{"compound": "WVC2", "space_group": "#174", "method": "MS-PBEl", "conventional cell volume [Å³]": 127.8, "number of atoms in the cell": 12, "volume per atom [Å³]": 10.65}
{"compound": "YHBr3", "space_group": "P2/c", "method": "r2SCAN+rVV10", "volume of the conventional unit cell (20 atoms) [Å³]": 645.8, "volume per atom [Å³]": 32.29}
{"compound": "Ga5InP4Sb2", "space_group": "Pmm2", "method": "PET-OMat-S (machine-learned potential)", "unit cell volume [Å³]": 295.3, "number of atoms in the cell": 12}
{"compound": "CaSnS2", "space_group": "#123", "method": "SCAN", "volume of the unit cell (Z = 1) [Å³]": 95.01}
{"compound": "NiTiAl2", "space_group": "#156", "method": "SevenNet-l3i5 (machine-learned potential)", "unit-cell volume (4 atoms) [Å³]": 59.00}
{"compound": "tetragonal CsO2", "space_group": "#139", "method": "r²SCAN", "unit cell volume [Å³]": 138.5, "number of atoms in the cell": 6, "volume per atom [Å³]": 23.09}
{"compound": "Ti6AgZn2", "space_group": "#139", "method": "r²SCAN", "unit cell volume (Z = 2) [Å³]": 295.4}
{"compound": "SnSi4Ge4C", "space_group": "#1", "method": "HSE06", "volume of the conventional unit cell (10 atoms) [Å³]": 199.0}
{"compound": "Y2Ti2O5S2", "space_group": "#139", "method": "GGA-PBEsol", "unit cell volume [Å³]": 319.6, "number of formula units Z": 2}
{"compound": "Zn5S4Te", "space_group": "#119", "method": "Stillinger-Weber (force field)", "cell volume [Å³]": 433.6, "number of atoms in the cell": 20}
{"compound": "SrSc2In3", "space_group": "#123", "method": "r²SCAN", "unit cell volume (Z = 1) [Å³]": 153.6}
{"compound": "K2CoO3", "space_group": "#64", "method": "HSE06", "unit-cell volume (Z = 8) [Å³]": 829.4}
{"compound": "SnFCl", "space_group": "#129", "method": "GGA-PBEsol", "cell volume V [Å³]": 113.6, "number of formula units Z": 2, "volume per atom [Å³]": 18.93}
{"compound": "MoNbRe2", "space_group": "C2/m", "method": "SevenNet-0 (machine-learned potential)", "unit cell volume [Å³]": 128.3, "number of atoms in the cell": 8}
{"compound": "CaLa2Cu4Si4", "space_group": "#71", "method": "r²SCAN", "volume of the unit cell (Z = 2) [Å³]": 418.9}
{"compound": "La3C2I", "space_group": "#164", "method": "PET-OMAD-S (machine-learned potential)", "unit cell volume (Z = 1) [Å³]": 145.9}